DFT results

We ran hybrid DFT (HSE06) on KLuMg6Se2S6 (R-3m) and found that its unit cell volume (hexagonal axes, Z = 3) is 1158 Å³.
We ran DFT-PBEsol on AlIn (P4/mmm) and found that its unit cell volume is 42.29 Å³ and its number of atoms in the cell is 2.
We ran DFT-PBEsol on Cd2Pb3O8 (C2/m) and found that its conventional cell volume (Z = 2) is 392.8 Å³.
When Pd4SnSe8 (F-43m) is calculated with DFT (r2SCAN), the unit cell volume is 1247 Å³ and the number of atoms in the cell is 52.
When W2Mo2Se5Te3 (P3m1) is calculated with r2SCAN+rVV10, the unit-cell volume is 269.3 Å³, the number of formula units Z is 1 and the volume per atom is 22.44 Å³.
We ran PET-MAD-S 1.6 (machine-learned potential) on TiTaW2Mo4 (R-3m) and found that its unit cell volume (hexagonal axes, 24 atoms) is 385.6 Å³.
We ran DFT (r2SCAN) on CuCr(SO4)3 (R-3) and found that its unit-cell volume (hexagonal axes) is 1251 Å³ and its number of atoms in the cell is 102.
When VAu4 (I4/m) is calculated with DFT (r2SCAN), the cell volume is 170.4 Å³ and the number of formula units Z is 2.
We ran PET-OMat-S (machine-learned potential) on Ga6N5P (P3m1) and found that its conventional cell volume is 156.1 Å³ and its number of atoms in the cell is 12.
When Ta2Te5Se3 (Pm) is calculated with MACE-MPA-0 (machine-learned potential), the unit-cell volume is 272.6 Å³, the number of formula units Z is 1 and the volume per atom is 27.26 Å³.
When BaO (F-43m) is calculated with PET-OMAD-S (machine-learned potential), the conventional cell volume (Z = 4) is 205.5 Å³.
We ran DFT (r2SCAN) on CuV8O20 (C2) and found that its unit cell volume is 735.4 Å³ and its number of atoms in the cell is 58.
When Ca2Mg2Se3S (Amm2) is calculated with SevenNet-0+D3(BJ) (machine-learned potential), the volume of the unit cell is 385.4 Å³ and the number of formula units Z is 2.
We ran DFT (LDA) on Zn2SSe (R3m) and found that its unit cell volume (hexagonal axes) is 485.5 Å³ and its number of atoms in the cell is 24.
When AlInGa6P2As6 (Cm) is calculated with SevenNet-l3i5+D3(BJ) (machine-learned potential), the cell volume (32 atoms) is 728.3 Å³ and the volume per atom is 22.76 Å³.
When chalcopyrite MgSiP2 (I-42d) is calculated with DFT (r2SCAN), the volume of the unit cell is 333.7 Å³ and the number of atoms in the cell is 16.